Simulation summary

According to r²SCAN, V<sub>2</sub>Ru<sub>3</sub>Pd<sub>3</sub> [Pmmm] has a N_3d(E<sub>F</sub>) of V in states/(eV·V atom) of 0.69, a N_4d(E<sub>F</sub>) of Ru in states/(eV·Ru atom) of 0.78 and a N_4d(E<sub>F</sub>) of Pd in states/(eV·Pd atom) of 0.38. At the r²SCAN level, LaRhGe2 [Immm] shows a N_5d(E<sub>F</sub>) of La in states/(eV·La atom) of 0.40, a N_4f(E<sub>F</sub>) of La in states/(eV·La atom) of 0.060, a N_4d(E<sub>F</sub>) of Rh in states/(eV·Rh atom) of 0.35, a N_4s(E<sub>F</sub>) of Ge in states/(eV·Ge atom) of 0.019 and a N_4p(E<sub>F</sub>) of Ge in states/(eV·Ge atom) of 0.26.